Calculated properties

the study of doping limits (r²SCAN+rVV10, against HSE06's band edges) predicts that In2PSb (I-42d) has a CBM energy minus n-type Fermi-level pinning energy of -0.78 eV and a p-type doping limit relative to the valence band maximum of -0.62 eV.

the study of doping limits (r²SCAN+rVV10, against HSE06's band edges) predicts that Ba2Cu2HfS5 (C2/m) has a CBM energy minus n-type Fermi-level pinning energy of -0.178 eV and a p-type doping limit relative to the valence band maximum of -0.53 eV.

the study of doping limits (r²SCAN+rVV10, against HSE06's band edges) gives zinc selenide (ZnSe) a CBM energy minus n-type Fermi-level pinning energy of -0.04 eV, a p-type doping limit relative to the valence band maximum of -0.51 eV and a lower of the n-type and p-type doping limits of -0.51 eV.

the study of doping limits (r²SCAN+rVV10, against HSE06's band edges) gives PbS (Cmcm) a CBM energy minus n-type Fermi-level pinning energy of -0.04 eV and a p-type doping limit relative to the valence band maximum of -0.11 eV.